First-principles data

Within r2SCAN+rVV10, MgSnO (Pmmm) is found to have a net magnetic moment of 0.00 μB per formula unit.
Sc5Ni2In4 (Pbam) was studied in r²SCAN, where its net magnetic moment equals 0.00 μB per formula unit.
TlSnF7 (R3) was studied in optB86b-vdW, where its net magnetic moment equals 0.00 μB per formula unit.
Within HSEsol, CsNa2Zn3Sb3 (P-6m2) is found to have a net magnetic moment of 0.00 μB per formula unit.